| Crystal | Space group | Case | Functional | Remark | Result |
|---|---|---|---|---|---|
| TaRh6In5 | P-3m1 | - | r²SCAN | the magnetic order is undecided | largest atomic moment 0.23 μB; magnetisation 0.07 T; size of the spin polarisation at Fermi level 21 %; lead of parallel spins over the best other order 2 meV per magnetic atom |
| Ga0.5625In0.4375As/In0.125Al0.625Ga0.25As heterojunction, (001) orientation, at the in-plane lattice constant of In0.5Al0.5As | - | - | HSE06 + spin-orbit coupling | - | electron barrier from the first layer into the second 0.729 eV; hole barrier from the first layer into the second 0.229 eV; computed first layer's gap 0.645 eV; computed second layer's gap 1.60 eV |
| orpiment (arsenic trisulfide) | - | H at an interstitial site (H_i) | r2SCAN+rVV10 with HSE06 band edges | - | zero phonon line (electron capture at charge 0) 1.40 eV; relaxation energy (electron capture at charge 0) 0.55 eV; mean phonon energy (electron capture at charge 0) 46 meV; lower bound on the Huang Rhys factor (electron capture at charge 0) 12.1; classical barrier to nonradiative capture (electron capture at charge 0) 0.33 eV; emission peak if radiative (electron capture at charge 0) 0.85 eV |
| C23H15NO | P-1 | - | r2SCAN+rVV10 | - | distance to the next valence band 0.03 eV |
| Ga3CuHf2 | Cm | - | r²SCAN | - | interband ε2 (0.5 eV) 49; interband ε2 (0.75 eV) 36; interband ε2 (1 eV) 33; interband ε2 (1.25 eV) 23; interband ε2 (1.5 eV) 21; interband ε2 (2 eV) 17 |
| AlZn26S27 | F-43m | - | r2SCANh | - | density 4.03 g/cm³; energy above competing phases 34 meV/atom |
| AgPd6Ba2Ge | C2/m | - | r²SCAN | - | electrons per atom (filled shells, Ba 5p) 6.0; band centre from the Fermi level (filled shells, Ba 5p) -13.40 eV; electrons per atom (filled shells, Pd 4d) 9.5; band centre from the Fermi level (filled shells, Pd 4d) -2.56 eV; electrons per atom (filled shells, Ag 4d) 9.8; band centre from the Fermi level (filled shells, Ag 4d) -4.63 eV |
| PuK2F7 | C2/c | - | r²SCAN | - | magnetisation 0.23 T |
| Pd2As2O7 | C2/c | - | r²SCAN | - | mean electron effective mass 1.60 m_e |
| Ti3Ta4 | P6/mmm | - | PBEsol+DMFT | - | largest lasting moment of a d shell in the paramagnet 0.211 μB; largest instantaneous moment of a d shell 1.633 μB; mass enhancement of the quasiparticles 1.107 |
| aragonite-type europium(II) carbonate | - | at 300 K | r²SCAN | - | lattice thermal conductivity 2.7 W/(m K); isotopically pure lattice thermal conductivity 2.8 W/(m K); lattice thermal conductivity in 100 nm grains 2.0 W/(m K); lattice thermal diffusivity 1.2 mm²/s; isochoric heat capacity 2.14 MJ/(m³ K) |
| Er7IrI12 | R-3 | - | r2SCAN+rVV10 | - | bulk over shear modulus 1.50; longitudinal sound speed 2.54 km/s; transverse sound speed 1.51 km/s; mean sound speed 1.67 km/s; Debye temperature 151 K; minimum lattice thermal conductivity 0.28 W/(m K) |